Computed values

Sr3SnSe4 (#25); r2SCAN+rVV10; atomic volume: 29.9 Å3/atom
ZnInGaSe2S2 (#1); r²SCAN; formation energy from the elements: -0.81 eV atom⁻¹
Li4PtGeO6 (#5); r2SCAN shifted to the HSE06 gap; index of refraction at 589 nm for light polarized perpendicular to the ab-plane: 1.98; refractive index n along [010] at λ = 589 nm: 2.12; RI at 589 nm (along a): 2.12
barium hexaboride (#221), electrons in the conduction band; r2SCAN with spin–orbit coupling (remark: The undoped crystal's own electrons and holes change the coefficient by 10 μV/K or more up to 10¹⁹ per cm³ at 300 K, up to 10²⁰ at 600 K and up to 10²⁰ at 900 K, and the second set's often at heavier doping and lower temperature too. Those values hang on the gap, and on giving electrons and holes the same relaxation time. r2SCAN usually makes a gap too narrow. HSE06 gives these bands a gap of 0.40 eV); 300 K Seebeck coefficient when doped to 1e+18 carriers per cubic centimeter: -5 μV/K; 300 K Seebeck coefficient when doped to 1e+19 carriers per cubic centimeter: -85 μV/K; 300 K Seebeck coefficient when doped to 1e+20 carriers per cubic centimeter: -76 μV/K